First-principles data

r2SCAN run on orthorhombic Na2BO2(OH) (Pnma, no. 62), temperature: 300 K finished: 50% thermal conductivity accumulation frequency at 100 nm grain size = 95 cm-1
r²SCAN+rVV10 run on monoclinic LaBi2ScO6 (Pc, no. 7) finished: E_form = -2.55 eV atom⁻¹